- Au4Ge (P4/nbm): PET-OMAD-S (machine-learned potential) unit cell volume 180.3 Å³, number of formula units Z 2
- CsAg2I3 (Cmcm): r2SCAN+rVV10 cell volume V (24 atoms) 936.0 Å³
- LuNi2Ge2 (I4/mmm): r2SCAN unit cell volume (10 atoms) 154.1 Å³, volume per atom 15.41 Å³
- Rb3NaCe2Se6 (C2/m): r2SCAN+rVV10 cell volume V (24 atoms) 754.3 Å³
- Pd12AuSn3 (P4/mmm): r2SCAN unit cell volume (16 atoms) 255.6 Å³, volume per atom 15.97 Å³
- Ca3PN (Pm-3m): r2SCAN unit-cell volume (Z = 1) 103.8 Å³
- Sr2SnSe4 (I41/a): r2SCAN unit cell volume 1011 Å³, number of atoms in the cell 28
- RbLiWO4 (I-4): PBEsol conventional cell volume (Z = 2) 259.9 Å³
- HfBi (Cmcm): r2SCAN unit-cell volume 591.1 Å³, number of atoms in the cell 24, volume per atom 24.63 Å³
- BeGeN2 (Pmc21): r2SCAN unit cell volume (Z = 2) 73.44 Å³, volume per atom 9.180 Å³
- Rh2Sb (Fm-3m): vdW-DF-cx unit cell volume 219.7 Å³, number of formula units Z 4
- NaCaTlGe (F-43m): PBEsol unit cell volume 391.0 Å³, number of formula units Z 4
- SiGe7 (P-4m2): GFN1-xTB (tight binding) volume of the unit cell 192.4 Å³, number of formula units Z 1, volume per atom 24.05 Å³
- Sn2GeSi21 (Cmm2): PBE cell volume V (Z = 2) 1097 Å³
- Ga3Al5P7As (R3m): PBEsol cell volume V (hexagonal axes) 990.1 Å³, number of formula units Z 3
- YGaN2 (R-3m): PBE unit cell volume (hexagonal axes, 12 atoms) 146.5 Å³, volume per atom 12.21 Å³
- TiW2Al (P4/mmm): r2SCAN unit-cell volume 62.82 Å³, number of formula units Z 1, volume per atom 15.70 Å³
- Sr2HfNbO6 (P4/mmm): PBE unit-cell volume 137.9 Å³, number of atoms in the cell 10
- Au3InBiSb (Amm2): r2SCAN cell volume 576.2 Å³, number of formula units Z 4, volume per atom 24.01 Å³
- MnBr2 (P42/nmc): r2SCAN+U+rVV10 cell volume 183.8 Å³, number of atoms in the cell 6, volume per atom 30.63 Å³
- Cu4Sn3Bi (Pmm2): MACE-MPA-0 (machine-learned potential) volume of the unit cell (Z = 1) 160.1 Å³
- CoTe (P63/mmc): PET-OMat-S (machine-learned potential) volume of the conventional unit cell 69.94 Å³, number of atoms in the cell 4
- NaSbSe2 (R-3m): PBEsol cell volume (hexagonal axes) 304.0 Å³, number of atoms in the cell 12
- Rb2HfS3 (Cmcm): r2SCAN+rVV10 cell volume 720.5 Å³, number of atoms in the cell 24, volume per atom 30.02 Å³
- ScIn2AuO6 (P-1): optB88-vdW cell volume V (10 atoms) 124.3 Å³
- hübnerite (MnWO4): LDA unit-cell volume (12 atoms) 127.2 Å³
- CeCuSbF (P4/nmm): r2SCAN unit cell volume 155.2 Å³, number of atoms in the cell 8
- HfZr2SiC4 (P3m1): PET-OMAD-S (machine-learned potential) cell volume V 116.2 Å³, number of atoms in the cell 8
- NiAgF4 (Cmmm): PET-OMat-S (machine-learned potential) (remark: doubtful: it relaxed to a cell whose proportions differ from the given one's by over 8%) cell volume V 162.0 Å³, number of atoms in the cell 12
- WSSe (Cm): PBE+D3(BJ) unit cell volume 224.5 Å³, number of atoms in the cell 12
- diamond-cubic Ge (Fd-3m): r2SCAN volume of the conventional unit cell 182.6 Å³, number of atoms in the cell 8
- Hg4Se2STe (Amm2): HSE06 unit cell volume 480.4 Å³, number of formula units Z 2